DFT results

Compound  Symmetry  Theory  N(EF) [per eV per atom]
Mg₅PtAg₄  P4/mmm  r2SCAN  0.30
Cs₃Hg₂SnBr₉  P-3m1  r2SCAN+rVV10  0.066
Y₂Cd₃Pb₃  Pmmm  r2SCAN  0.43
NiIrCl₆  P-31c  r2SCAN+U+rVV10  0.64
TiVAl₂  I4/mmm  r2SCAN  0.45
Sr₃Mg₆Zn₅  Pmmn  r2SCAN  0.50
TaNi2Au  I-4m2  r2SCAN  0.67
Zr5Zn4Al  P4/mmm  r2SCAN  0.44
Mo₃PtGaN  P2₁3  r2SCAN  0.57
La₁₂CuIn₃  P4/mmm  r2SCAN  1.16
Dy₂FeC₄  Ibam  r2SCAN  0.034
AgHg₂InS₄  Cm  r2SCAN+rVV10  0.003